According to PBEsol, Ba2SrScO6 (Fm-3m) has a volume of the conventional unit cell (40 atoms) of 658.7 Å³ and a volume per atom of 16.47 Å³.

At the PET-MAD-S 1.6 (machine-learned potential) level, AuAg2Cd (P-3m1) shows a volume of the conventional unit cell of 72.61 Å³ and a number of atoms in the cell of 4.

At the PBEsol level, ScNi3Ga2 (P63/mmc) shows a volume of the conventional unit cell of 158.5 Å³ and a number of formula units Z of 2.

At the GFN1-xTB (tight binding) level, cubic LiCuZr4S8 (F-43m, no. 216) shows a volume of the conventional unit cell of 1135 Å³, a number of formula units Z of 4 and a volume per atom of 20.27 Å³.

According to PBEsol, tetragonal ScP2S4Cl (P4/mmm, no. 123) has a volume of the conventional unit cell of 176.7 Å³ and a number of formula units Z of 1.

According to r²SCAN, Ca2AgAu4Sb3 (P-4m2) has a volume of the conventional unit cell (Z = 1) of 237.7 Å³.

At the MACE-MPA-0 (machine-learned potential) level, tetragonal Sn2Pb3Ge5 (I-4m2, no. 119) shows a volume of the conventional unit cell (20 atoms) of 613.3 Å³ and a volume per atom of 30.66 Å³.

According to PBEsol, Ge2Si3 (Imma) has a volume of the conventional unit cell of 420.3 Å³, a number of formula units Z of 4 and a volume per atom of 21.01 Å³.